Computed values

| Compound | Symmetry | Case | Method | Remark | Result |
|---|---|---|---|---|---|
| DyRu2BP | Cmcm | -1.5% biaxial strain in the (001) plane | MACE-MPA-0 (machine-learned potential) | - | average volume per atom 14.8 Å3/atom |
| PdIn2 | Fm-3m | (111) surface, 18.3 Å film | r²SCAN+D3(BJ) | doubtful | density of states N(E) averaged over approximately EF ± 0.2 eV 0.395 states/eV per atom |
| trigonal Sr3Mg2Cu2P4 (strontium magnesium copper phosphide) | P-3m1, #164 | temp. 600 K | r²SCAN | - | lattice contribution to the thermal conductivity parallel to a 2.3 W/mK; b-axis lattice thermal conductivity 2.3 W/mK; lattice part of the thermal conductivity along c 1.6 W/mK |
| TiTeHI | R3m | on the lattice of TiSeHI | rVV10 | - | lowest optical phonon frequency at Γ (imaginary shown as negative) 95.16 1/cm |
| hexagonal Ba7 Cl2 F12 | P-6, #174 | hole transport | HSE06 + spin-orbit coupling | The holes are so heavy that they may hop rather than move in bands, which the calculation assumes | max. power factor/τ (T = 300 K) 3.8 ×10¹⁰ W/(m K² s); max. power factor/τ (T = 600 K) 3.7 ×10¹⁰ W/(m K² s); max. power factor/τ (T = 900 K) 3.9 ×10¹⁰ W/(m K² s) |
| cubic Ca2AgGa intermetallic | Fm-3m, #225 | - | r²SCAN | - | reflectance at a wavelength of 450 nm 51 %; reflectance at a wavelength of 550 nm 40 %; reflectance at a wavelength of 633 nm 44 %; reflectance at a wavelength of 650 nm 49 % |
| tetragonal Ag2Se (silver selenide) | P4/nmm, #129 | - | r²SCAN+rVV10 shifted to the HSE06 gap | - | long-wavelength refractive index 2.99; high-frequency dielectric constant 8.97; real part of the complex refractive index at 589 nm 3.92; birefringence Δn at long wavelengths 0.080; birefringence value (Δn) at λ = 589 nm 0.741; direct absorption edge (α = 1 μm⁻¹) 2.14 eV |
| orthorhombic ZnScInSe3 (zinc scandium indium selenide) | Cmcm, #63 | - | r²SCAN+rVV10 | - | heat of formation -1.15 eV atom⁻¹ |
| orthorhombic CoBeP (cobalt beryllium phosphide) | Pnma, #62 | - | r²SCAN | - | magnetic moment 0.00 μB per atom |
| monoclinic Fr2ZrW3O12 (francium zirconium tungsten oxide) | C2, #5 | tungsten vacancy defect, Wyckoff site 2b, x = 0, y = 0.48, z = 0.5 | r²SCAN with HSE06 band edges | further charges may be stable | ZPL of the conduction-band-to-defect transition (initial charge state +1) 2.29 eV; Franck–Condon shift for electron capture at charge +1 1.51 eV; PL band maximum ħω_max for radiative capture of a CBM electron in charge state +1 0.78 eV; emission FWHM at 300 K for electron capture in charge state +1 0.76 eV |
| orthorhombic BaNiO2 (barium nickel oxide) | Cmcm, #63 | under biaxial strain of +2.4% in the (100) plane, other dimensions fixed | MACE-MPA-0 (machine-learned potential) | - | E(ε) − E(0) 10.15 meV per atom; average of the two in-plane principal stresses (tension taken as positive) 3.686 GPa |
| monoclinic P1 Ru1 S1 | P21/c, #14 | - | r²SCAN | - | Pugh's ratio B/G 1.43; speed of longitudinal sound waves 7.69 km/s; transverse sound velocity 4.63 km/s; Debye-averaged speed of sound 5.12 km/s; Debye temperature 617 K; minimal lattice thermal conductivity (k_min) 1.5 W/mK |
| film of Fd-3m LaMg2(111) on R-3c LaAlO3(0001) | - | - | r²SCAN+rVV10 | - | d_min (film–substrate) 2.15 angstrom; interface dipole potential step ΔV 0.399 eV |
| orthorhombic LaSe2 (lanthanum selenide) | Immm, #71 | +1.5% equibiaxial strain in (010) | vdW-DF3-opt2 | - | E(ε) − E(0) 3.204 meV per atom; average of the two in-plane principal stresses (tension taken as positive) 1.207 GPa |
| monoclinic C2H8NBr | P21/m, #11 | - | r²SCAN+rVV10 | - | effective hole mass along a direction 5° from the a axis 2.0 m₀; hole effective mass along the b axis 9.0 m₀; mh at 5° to the (001) plane normal 20 m₀ |
| monoclinic La6YIn2 intermetallic | C2/m, #12 | - | r²SCAN | metallic, and in good metals electrons carry most of the heat | Pugh's ratio B/G 1.83; speed of longitudinal sound waves 3.03 km/s; transverse sound velocity 1.70 km/s; Debye-averaged speed of sound 1.90 km/s; Debye temperature 176 K; minimal lattice thermal conductivity (k_min) 0.35 W/mK |
| tetragonal Ti4IrAu intermetallic | P4/mmm, #123 | - | r²SCAN | - | calculated E_gap 0.00 eV |
| CuIn0.75Al0.25Te2 | I-42d, #122 | randomly mixed alloy | HSE | - | calculated band gap including spin-orbit coupling 1.12 eV; calculated band gap bowing parameter 0.24 eV |
| monoclinic Y2W2C3 (yttrium tungsten carbide) | C2/m, #12 | - | r²SCAN | - | shortest W–C bond length 2.03 angstrom; shortest Y–C bond length 2.43 angstrom |
| Ba8AgAs5 | I-4 | neutral Ag-on-As antisite (site 2 of 2), 28-atom cell, from the pure elements | vdW-DF-C09 | doubtful: it includes the strain energy of another functional's geometry | defect formation enthalpy ΔHf 3.21 eV |
| BiScO4 | I41md | - | r²SCAN+rVV10 | - | pressure derivative of the average refractive index (dn/dP) -8.66 10⁻³ per GPa; highest photoelastic stress coefficient 6.30 per TPa; maximum acousto-optical figure of merit n⁶p²/(ρv³) for longitudinal sound waves 9.58 10⁻¹⁵ s³/kg; Brillouin figure (n⁷p²/ρv)_max 1083.6 10⁻⁹ m² s/kg |
| RbKSiTe2S | C2/m | - | r²SCAN+rVV10 | - | valence-band separation Ev1 − Ev2 0.09 eV |
| rhombohedral PdBiSn intermetallic | R3m, #160 | - | PBEsol+DMFT | - | calculated E_gap 0.00 eV |
| trigonal ZrTi4HfN6 (zirconium titanium hafnium nitride) | P3m1, #156 | - | PET-OMAD-S (machine-learned potential) | - | lowest optical phonon frequency at Γ (imaginary shown as negative) 89.44 1/cm |